Computed values

When TaFe4Zn (F-43m) is calculated with LDA, the magnetization M is 0.8 μ_B/atom.
We ran r2SCAN+rVV10 on the (112) face of LaCuTeSe (P2_1/c, no. 14) (outermost layer Te (out of La2CuTeSe), subsurface La2CuSe (out of La2CuTeSe) and Se) and found that its displacement of surface tellurium atoms away from the middle of the slab is -0.08 Å.
When CsTl2AcI6 (R3) is calculated with r2SCAN+rVV10, the average Cs Bader charge is 0.84 e, the average Tl Bader charge is 0.60 e, the average Ac Bader charge is 2.05 e and the average I Bader charge is -0.68 e.
When Sc2Ni3Rh3 (Pmmm, no. 47) is calculated with r²SCAN, the first-neighbor distance r(Ni–Ni) is 2.63 Å, the shortest Ni–Rh bond length is 2.65 Å and the shortest Sc–Rh bond length is 2.65 Å.
We ran r2SCAN+U on La3MoO7 (P2_12_12_1, no. 19) and found that its bulk elastic modulus is 118 GPa.
We ran r²SCAN on CoAs (P6_3/mmc, no. 194) and found that its shortest Co–As bond length is 2.39 Å.
When ordered Cu3In0.5Al0.5 (Pmm2, no. 25) is calculated with r²SCAN, the reflectivity (450 nm) is 32 %, the reflectivity (550 nm) is 68 %, the reflectivity (633 nm) is 87 % and the reflectivity (650 nm) is 89 %.
We ran r²SCAN on Pd6AgAu5 (Cmmm, no. 65) and found that its absorptive part of the interband relative permittivity at 3 eV is 9.4 and its absorptive part of the interband relative permittivity at 5 eV is 4.6.
When Sr2AlSi (Amm2, no. 38) is calculated with r²SCAN, the reflectivity (450 nm) is 42 %, the reflectivity (550 nm) is 36 %, the reflectivity (633 nm) is 49 % and the reflectivity (650 nm) is 49 %.
We ran r²SCAN on ZrMn3 (R-3m) and found that its ρλ along the worst axis is 43.5 ×10⁻¹⁶ Ω m².
When electrons in Ca6TiO8 (Fm-3m) is calculated with HSE06 + spin-orbit coupling, the thermopower S with 1e+18 carriers/cm³ at 900 K is -798 μV K⁻¹, the thermopower S with 1e+19 carriers/cm³ at 900 K is -600 μV K⁻¹, the thermopower S with 1e+20 carriers/cm³ at 900 K is -402 μV K⁻¹ and the thermopower S with 1e+21 carriers/cm³ at 900 K is -209 μV K⁻¹.
We ran r²SCAN on CoNiCu (P4/nmm) and found that its 3d-projected electron count per Co site in the occupied bands is 7.7, its centre of gravity of the occupied Co 3d states with respect to the Fermi energy is -2.96 eV, its 3d-projected electron count per Ni site in the occupied bands is 8.9, its centre of gravity of the occupied Ni 3d states with respect to the Fermi energy is -2.03 eV, its 3d-projected electron count per Cu site in the occupied bands is 9.8 and its centre of gravity of the occupied Cu 3d states with respect to the Fermi energy is -2.97 eV.
We ran r²SCAN on TiSnO4 (I4_1md, no. 109) and found that its density ρ is 5.66 g/cm³, its energy relative to competing phases is 49 meV per atom and its E_coh is 5.77 eV per atom.
We ran r²SCAN on GdCuGa3 (I4mm, no. 107) and found that its 11 component of the elastic stiffness tensor in Voigt notation is 143 GPa, its 12 component of the elastic stiffness tensor in Voigt notation is 46.7 GPa, its 13 component of the elastic stiffness tensor in Voigt notation is 83.2 GPa, its 33 component of the elastic stiffness tensor in Voigt notation is 129 GPa, its 44 component of the elastic stiffness tensor in Voigt notation is 55.9 GPa and its 66 component of the elastic stiffness tensor in Voigt notation is 58.4 GPa.
When the (10-10) face of Mg3Nb6O11 (P-3m1, no. 164) (outermost layer half a plane of O, subsurface MgO, from the bulk band edges) is calculated with r²SCAN, the surface EA is 3.5 eV.
When Na3Bi2ScSe6 (C2/m, no. 12) is calculated with r2SCAN+rVV10, the distance to the convex hull is 9 meV per atom, the E_coh is 3.59 eV per atom, the density ρ is 5.53 g/cm³ and the SOC-corrected formation energy is -1.127 eV per atom.